Computed values

We ran PBE0 on Mg on B's site next to a vacancy of B in h-BN (space group P63/mmc) (remark: Mg_B–v_B(-1) has rearranged away from the named sites; Mg_B–v_B(-2) may not be converged; Mg_B–v_B can rearrange into a lower defect) and found that its transition level above valence band (-1/-2) is 3.29 eV. We ran HSE06 on F on S's site in SrAg2SiS4 (space group I222) and found that its transition level above valence band (+1/-1) is 1.19 eV and its transition level below conduction band (+1/-1) is 0.51 eV. We ran HSE06 on a F substitutional on Se (FSe) in barium gallium selenide (BaGa2Se4) (space group Cccm) (at fractional coordinates (0.24, 0.91, 0), position 8l) (remark: further charges may be stable) and found that its transition level above valence band (+1/-1) is 2.10 eV and its transition level below conduction band (+1/-1) is 0.71 eV. We ran r2SCAN with HSE06 band edges on interstitial Hg in HgCdO2 (space group R-3m) (remark: further charges may be stable) and found that its transition level above valence band (+2/0) is 1.19 eV and its transition level below conduction band (+2/0) is 0.72 eV. We ran HSE06 on a W substitutional on Ta (WTa) in beta-Li3TaO4 (space group C2/c) and found that its transition level above valence band (+1/0) is 4.17 eV, its transition level below conduction band (+1/0) is 2.04 eV, its transition level above valence band (0/-1) is 4.82 eV, its transition level below conduction band (0/-1) is 1.39 eV, its transition level above valence band (-1/-2) is 5.12 eV and its transition level below conduction band (-1/-2) is 1.09 eV. We ran r2SCAN with HSE06 band edges on a Fe substitutional on Hf (FeHf) in hafnium sulfide (HfS2) (space group Fd-3m) (remark: further charges may be stable) and found that its transition level above valence band (-1/-2) is 1.25 eV and its transition level below conduction band (-1/-2) is 0.18 eV. When a C substitutional on O (CO) in delta-SrSiO3 (Wyckoff position 2i (0.44, 0.69, 0.86)) is calculated with HSE06, the transition level above valence band (-1/-2) is 3.65 eV and the transition level below conduction band (-1/-2) is 2.54 eV. We ran HSE06 on a Na substitutional on Hf (NaHf) in m-HfO2 and found that its transition level above valence band (+1/0) is 0.62 eV, its transition level below conduction band (+1/0) is 5.10 eV, its transition level above valence band (0/-1) is 1.45 eV, its transition level below conduction band (0/-1) is 4.27 eV, its transition level above valence band (-1/-3) is 1.57 eV and its transition level below conduction band (-1/-3) is 4.15 eV. We ran HSE06 on a Rb-on-Bi antisite (RbBi) in rubidium bismuth chromium oxide (RbBiCr4O14) (space group P21/c) (remark: further charges may be stable) and found that its transition level above valence band (0/-2) is 1.33 eV and its transition level below conduction band (0/-2) is 2.09 eV. We ran HSE06 on an In substitutional on Cd (InCd) in Ag2CdSiTe4 (space group I-42m) and found that its transition level above valence band (+1/0) is 1.07 eV and its transition level below conduction band (+1/0) is 0.04 eV. When a F substitutional on O (FO) in tetragonal SrHfO3 (space group I4/mcm) (site multiplicity 8, Wyckoff letter h, frac. coords 0.2 0.7 0) is calculated with HSE06 (remark: The perfect crystal gains by a distortion that a defect or a carrier set off in another calculation, so it is probably unstable at 0 K, and these numbers are for the undistorted form), the transition level above valence band (+1/0) is 5.72 eV and the transition level below conduction band (+1/0) is 0.00 eV. When Si vacancy in open-framework Si (Si24) (space group Cmcm) (site 8f at 0 0.03 0.09) is calculated with r2SCAN with HSE06 band edges (remark: In silicon so small a cell misses the pairing of the vacancy's bonds, so +1 comes out stable, which it isn't, and in r2SCAN the levels were 0.4 eV off), the transition level above valence band (0/-1) is 0.71 eV and the transition level below conduction band (0/-1) is 0.32 eV. When an I substitutional on Te (ITe) in sodium magnesium telluride (Na14Mg2Te9) (space group P-3) (Wyckoff site 1a, x = 0, y = 0, z = 0) is calculated with HSE06, the transition level above valence band (+1/0) is 2.95 eV and the transition level below conduction band (+1/0) is 0.08 eV. We ran DD-RSH-CAM on a Li substitutional on Ca (LiCa) in barium calcium aluminum phosphide (Ba2CaAl2P4) (space group C2/m) and found that its transition level above valence band (+1/-1) is 0.34 eV and its transition level below conduction band (+1/-1) is 0.78 eV. We ran r2SCAN+rVV10 with HSE06 band edges on a Sb substitutional on Sn (SbSn) in 1T-SnSe2 (space group P-3m1) and found that its transition level above valence band (+1/0) is 0.76 eV, its transition level below conduction band (+1/0) is 0.54 eV, its transition level above valence band (0/-1) is 1.04 eV and its transition level below conduction band (0/-1) is 0.26 eV. When a P-on-Ge antisite (PGe) in chalcopyrite MgGeP2 is calculated with HSE06, the transition level above valence band (+1/0) is 1.86 eV, the transition level below conduction band (+1/0) is 0.25 eV, the transition level above valence band (0/-1) is 1.92 eV and the transition level below conduction band (0/-1) is 0.19 eV. We ran HSE06 on interstitial Bi in BiCuO2 (space group P21/m) (remark: further charges may be stable) and found that its transition level above valence band (+3/+1) is 0.70 eV, its transition level below conduction band (+3/+1) is 1.13 eV, its transition level above valence band (+1/-1) is 1.50 eV and its transition level below conduction band (+1/-1) is 0.33 eV. We ran HSE06 on a native S interstitial (S_i) in gallium sulfide (Ga2S3) (space group Imm2) (remark: further charges may be stable) and found that its transition level above valence band (0/-2) is 2.21 eV and its transition level below conduction band (0/-2) is 0.38 eV. When a Nb substitutional on W (NbW) in magnesium tungsten nitride (Mg3WN4) (space group Pmn21) is calculated with DD-RSH-CAM, the transition level above valence band (+3/+2) is 0.64 eV, the transition level below conduction band (+3/+2) is 4.93 eV, the transition level above valence band (+2/0) is 1.13 eV, the transition level below conduction band (+2/0) is 4.44 eV, the transition level above valence band (0/-1) is 1.19 eV and the transition level below conduction band (0/-1) is 4.38 eV. When a Ca vacancy (VCa) in CaAl2SiO6 (space group Cc) is calculated with DD-RSH-CAM, the transition level above valence band (+2/+1) is 2.03 eV, the transition level below conduction band (+2/+1) is 6.68 eV, the transition level above valence band (+1/-1) is 2.17 eV, the transition level below conduction band (+1/-1) is 6.54 eV, the transition level above valence band (-1/-2) is 3.55 eV and the transition level below conduction band (-1/-2) is 5.17 eV. When N on O's site in Mg2TiO4 (space group P4122) (site 8d at 0.26 0.48 0.98) is calculated with HSE06 (remark: further charges may be stable), the transition level above valence band (0/-1) is 2.02 eV and the transition level below conduction band (0/-1) is 3.21 eV. When a F substitutional on S (FS) in platinum tin sulfide (Pt2SnS6) (space group C2/m) (Wyckoff position 4i (0.33, 0, 0.9)) is calculated with HSE06, the transition level above valence band (+1/0) is 0.89 eV, the transition level below conduction band (+1/0) is 1.04 eV, the transition level above valence band (0/-1) is 1.84 eV and the transition level below conduction band (0/-1) is 0.09 eV. We ran r²SCAN on the complex formed by a Ta substitutional on Hf and a F substitutional on O (TaHf–FO) in hafnium zirconium oxide (HfZrO4) (space group Pc) (alloy with ordered site occupancy) (remark: F_O–Ta_Hf(-6) may not be converged; some electrons of F_O–Ta_Hf(-6) may be the host's own) and found that its transition level above valence band (-2/-6) is 4.62 eV. We ran HSE06 on a Li-on-Zn antisite (LiZn) in wurtz-kesterite Li2ZnSnSe4 and found that its transition level above valence band (+1/-1) is 0.56 eV and its transition level below conduction band (+1/-1) is 2.02 eV. We ran HSE06 on a Dy substitutional on Zn (DyZn) in zinc beryllium selenide (Zn3BeSe4) (space group I-42m) (Wyckoff site 2a, x = 0, y = 0, z = 0) (remark: further charges may be stable; 4f levels left out) and found that its transition level above valence band (+1/-1) is 2.87 eV and its transition level below conduction band (+1/-1) is 0.10 eV. When the complex formed by a Li substitutional on Ga and a Be substitutional on Ga (LiGa–BeGa) in β-Ga2O3 is calculated with r²SCAN (remark: the host may rearrange around Be_Ga–Li_Ga(+2); the host may rearrange around Be_Ga–Li_Ga(+1)), the transition level above valence band (+2/+1) is -0.38 eV. We ran HSE06 on a Se-on-Zn antisite (SeZn) in zinc beryllium selenide (ZnBe2Se3) (space group Cc) and found that its transition level above valence band (-1/-2) is 2.09 eV and its transition level below conduction band (-1/-2) is 1.45 eV. We ran DD-RSH-CAM on a S vacancy (VS) in rock salt MgS (remark: further charges may be stable) and found that its transition level above valence band (+2/+1) is 2.50 eV, its transition level below conduction band (+2/+1) is 1.96 eV, its transition level above valence band (+1/0) is 2.95 eV and its transition level below conduction band (+1/0) is 1.50 eV. When an O vacancy (VO) in barium indium niobium oxide (Ba2InNbO6) (space group Fm-3m) is calculated with r2SCAN with HSE06 band edges (remark: further charges may be stable), the transition level above valence band (-1/-2) is 4.74 eV. When Bi vacancy in Ti2Ir2BiAs (space group Pm) (site 1a at 0.49 0 0.01) is calculated with r2SCAN with HSE06 band edges, the transition level above valence band (-2/-3) is 0.92 eV and the transition level below conduction band (-2/-3) is 0.33 eV. We ran r²SCAN on the complex formed by the H interstitial and a Te substitutional on P (H_i–Te_P) in gallium phosphide (GaP) (remark: Te_P–H_i(+2) is lower with its parts further apart) and found that its transition level above valence band (+2/0) is 0.35 eV. We ran HSE06 on a Li substitutional on Be (LiBe) in Be2Si2AsP3 (space group C2) and found that its transition level above valence band (0/-1) is 0.06 eV and its transition level below conduction band (0/-1) is 1.62 eV.